Calculated properties

| compound | symmetry | theory | dNN(Nd–Cl) [Å] | dNN(Nd–Br) [Å] |
|---|---|---|---|---|
| NdBr2Cl | Cmcm | r2SCAN+rVV10 | 2.76 | 3.02 |